formula, symmetry, functional, energy offset between the first and second valence bands [eV]
K2Li2ThTe4, C2/m, r2SCAN+rVV10, 0.01
DyErY2N4, P2/m, r2SCAN meta-GGA, 0.00
CaCO3, Ama2, r2SCAN meta-GGA, 0.20
CaAg2F4, Cmmm, r2SCAN meta-GGA, 0.08
Li4Zn(PO4)2, P21/c, r2SCAN meta-GGA, 0.00
C22H14Br2N2, Pnc2, r2SCAN+rVV10, 0.00
ordered K0.25Na0.75Br, Cmmm, r2SCAN+rVV10, 0.00
NaPr3Ge4O13, P-1, r2SCAN meta-GGA, 0.20
AuNb(PO4)2, C2/m, r2SCAN meta-GGA, 0.00
LaRhF6, R-3, r2SCAN meta-GGA, 0.00
C10H18Cl2O2, P2_1, r2SCAN+rVV10, 0.00
CH3ClN4O4, P2_1/c, r2SCAN+rVV10, 0.00
K2HgCdBr6, R3, r2SCAN+rVV10, 0.00
CuInZrSe3, P21/m, r2SCAN meta-GGA, 0.10
CdBeTe2, Pmc2_1, r2SCAN+rVV10, 0.25
Na2SrCeO4, P2/m, r2SCAN meta-GGA, 0.26